| Compound | Space group | Functional | Result |
|---|---|---|---|
| hexagonal YNbN2 | P63/mmc | DFT-r2SCAN | unit-cell volume 97.36 Å³; number of formula units Z 2 |
| hexagonal Mn5Pd | P-62m | DFT-PBEsol | volume of the conventional unit cell (6 atoms) 66.00 Å³ |